At the MACE-MPA-0 (machine-learned potential) level, Ti$_2$PbSiO$_6$ (P4mm) shows a volume of the unit cell (10 atoms) of 142.9 Å³. According to DFT-PBEsol, TaSn$_2$InO$_6$ (Fm$\bar{3}$m) has a unit cell volume (Z = 4) of 543.5 Å³. At the optB86b-vdW level, ilmenite BiNaO$_3$ (R$\bar{3}$) shows a unit cell volume (hexagonal axes) of 437.7 Å³, a number of formula units Z of 6 and a volume per atom of 14.59 Å³. At the DFT-r2SCAN level, SrCr3Ga5 (P4/nmm) shows a unit-cell volume of 636.1 Å³, a number of atoms in the cell of 36 and a volume per atom of 17.67 Å³. According to optPBE-vdW, Zn$_2$MgS$_3$ (P3m1) has a conventional cell volume of 127.8 Å³ and a number of formula units Z of 1. At the DFT (LDA) level, AlIn$_2$N$_3$ (I4/mmm) shows a volume of the conventional unit cell of 134.2 Å³, a number of atoms in the cell of 12 and a volume per atom of 11.18 Å³. At the DFT-r2SCAN level, AlOsNb$_6$ (Pm$\bar{3}$) shows a conventional cell volume of 137.4 Å³, a number of formula units Z of 1 and a volume per atom of 17.17 Å³. At the DFT-PBEsol level, Ni$_2$La$_2$Si (Cmcm) shows a conventional cell volume (20 atoms) of 418.6 Å³. At the DFT-HSE06 level, VSrP$_2$O$_8$ (C2/m) shows a unit cell volume of 307.0 Å³ and a number of atoms in the cell of 24. At the DFT-r2SCAN level, Ta2Co3 (Fdd2) shows a volume of the conventional unit cell (40 atoms) of 525.5 Å³. At the PET-OMAD-S (machine-learned potential) level, Zn$_2$Cd$_3$STe$_4$ (Imm2) shows a unit cell volume (20 atoms) of 593.4 Å³. According to r2SCAN+rVV10, RuNi$_3$Nb$_8$ (C2/m) has a unit cell volume (Z = 2) of 374.9 Å³ and a volume per atom of 15.62 Å³. According to DFT-r2SCAN, LuFeBC (Pm) has a conventional cell volume (Z = 1) of 48.84 Å³. At the r2SCAN+rVV10 level, InSc$_3$Se$_6$ (P3m1) shows a unit cell volume of 256.4 Å³ and a number of atoms in the cell of 10. According to DFT-PBEsol, GeHf$_2$N$_4$ (P2$_1$/m) has a unit cell volume of 202.6 Å³ and a number of atoms in the cell of 14. At the DFT-HSE06 level, AlTlCu$_2$Se$_4$ (I$\bar{4}$) shows a volume of the unit cell of 380.8 Å³, a number of atoms in the cell of 16 and a volume per atom of 23.80 Å³. According to DFT-r2SCAN, cubic TiS$_2$ has a unit cell volume (Z = 16) of 943.9 Å³ and a volume per atom of 19.66 Å³. According to DFT-r2SCAN, Sn$_2$LaKO$_6$ (Imm2) has a cell volume V (20 atoms) of 266.6 Å³. According to MACE-MPA-0+D3(BJ) (machine-learned potential), Cd$_2$SiTe$_4$ (I$\bar{4}$2m) has a unit cell volume (Z = 2) of 468.4 Å³. According to DFT-HSE06, Sn$_4$Ga$_2$Au$_2$SrBa (Amm2) has a conventional cell volume of 515.8 Å³ and a number of formula units Z of 2. At the DFT-r2SCAN level, TiNbGe$_2$ (P2/m) shows a cell volume of 65.64 Å³ and a number of atoms in the cell of 4. At the PET-OMat-S (machine-learned potential) level, GePbC$_2$ (P3m1) shows a unit cell volume of 258.0 Å³ and a number of formula units Z of 4. According to GFN1-xTB (tight binding), Al$_7$P$_4$As$_3$ (R3m) has a unit cell volume (hexagonal axes) of 902.8 Å³ and a number of formula units Z of 3. According to r2SCAN+D3(BJ), cinnabar-type HgSe (P3$_2$21) has a unit cell volume of 158.6 Å³ and a number of atoms in the cell of 6. According to DFT-PBE, hcp Al (P63/mmc) has a cell volume of 33.25 Å³ and a number of atoms in the cell of 2. According to DFT-r2SCAN, tetragonal SnTiGe₂Te₂ (P4mm) has a conventional cell volume (6 atoms) of 136.5 Å³ and a volume per atom of 22.75 Å³. At the HSEsol level, RuMoVTa (P4mm) shows a volume of the unit cell of 58.38 Å³ and a number of atoms in the cell of 4. At the MACE-MPA-0 (machine-learned potential) level, AlGa3NAs3 (Pm) shows a volume of the unit cell of 161.0 Å³ and a number of atoms in the cell of 8. According to DFT-PBE, NaP (P2$_1$/c) has a unit cell volume (16 atoms) of 339.7 Å³. At the PET-OMat-S+D3(BJ) (machine-learned potential) level, AuAsP$_2$Se$_7$ (C2) shows a unit cell volume (22 atoms) of 578.9 Å³. At the DFT-r2SCAN level, LaCrC2 (Amm2) shows a unit cell volume of 118.2 Å³ and a number of formula units Z of 2. According to DFT-PBEsol, HfLi4Zn (F-43m) has a volume of the conventional unit cell of 372.0 Å³ and a number of atoms in the cell of 24.